EAM (force field) gives FeCoPtNi$_{5}$ (No. 123) a cell volume of 89.90 Å³ and a number of formula units Z of 1.

r²SCAN gives BaSrZrTiO$_{6}$ (No. 216) a cell volume (40 atoms) of 535.7 Å³.

PET-OMAD-S (machine-learned potential) predicts that Ba$_{6}$PtS$_{5}$ (No. 12) has a cell volume (24 atoms) of 764.3 Å³.

r²SCAN predicts that Pd$_{3}$Bi (No. 194) has a cell volume of 138.2 Å³ and a number of formula units Z of 2.

r²SCAN predicts that Ti$_{2}$VSn$_{2}$C$_{2}$ (No. 164) has a cell volume (Z = 1) of 102.5 Å³ and a volume per atom of 14.64 Å³.

GGA-PBEsol gives YCu$_{3}$Se$_{3}$ (No. 148) a cell volume (hexagonal axes) of 796.5 Å³, a number of atoms in the cell of 42 and a volume per atom of 18.96 Å³.

PET-OMat-S (machine-learned potential) predicts that titanium(IV) phosphide (No. 62) has a cell volume (28 atoms) of 454.9 Å³ and a volume per atom of 16.25 Å³.

r²SCAN predicts that Al$_{3}$As$_{2}$Sb (No. 31) has a cell volume (12 atoms) of 299.1 Å³.

r²SCAN gives aluminium (No. 194) a cell volume (10 atoms) of 159.4 Å³.

r²SCAN+rVV10 gives calcium hafnium sulfide (No. 62) a cell volume of 425.0 Å³ and a number of atoms in the cell of 20.

r²SCAN+U+rVV10 predicts that KLiMoCl$_{6}$ (No. 9) has a cell volume of 954.0 Å³ and a number of formula units Z of 4.

vdW-DF3-opt1 gives CsCaLaI$_{6}$ (No. 149) (remark: doubtful: it relaxed to a cell whose proportions differ from the given one's by over 8%) a cell volume (Z = 1) of 440.1 Å³ and a volume per atom of 48.90 Å³.